Crystal & Space group & Case & Theory & Bulk modulus K [GPa] \\
\hline
lanthanum silver silicide (La2AgSi3) & No. 44 & - & DFT (r2SCAN) & 86 \\
Sc4CuAgGa2 & R-3m & - & DFT (r2SCAN) & 90 \\
Nb-Cu-Al compound Nb2Cu3Al & No. 194 & - & DFT (r2SCAN) & 175 \\
Zr-Ni-Pt-In compound ZrNiPtIn & No. 216 & - & DFT (r2SCAN) & 164 \\
cesium tetradecahydrononaborate (CsB9H14) & No. 2 & - & DFT (r2SCAN) & 9 \\
BaHo2PdO5 & P4/mbm & - & DFT (r2SCAN) & 153 \\
potassium thallium bromide (K3TlBr4) & No. 139 & - & r²SCAN+rVV10 & 19 \\
In5AlP4Sb2 & No. 156 & at the lattice parameters of In5AlAs4Sb2 & PET-OMAD-S (machine-learned potential) & 40 \\
strontium tin silicide (SrSnSi) & No. 12 & - & DFT (r2SCAN) & 45 \\
Zr2N2Te & No. 164 & - & r²SCAN+rVV10 & 144 \\
barium calcium tantalum oxide (BaCaTa2O7) & No. 71 & - & DFT (r2SCAN) & 140 \\
C8H16O5Sn & No. 15 & - & r²SCAN+rVV10 & 21 \\